According to DFT-r2SCAN, Nb2PS (P-6m2) (partner: Al(001)) has an adhesion work on the Al(001) surface (r2SCAN meta-GGA) of 3.74 J/m^2 and a wetting ratio W_ad/2γ with Al(001) (r²SCAN) of 1.74.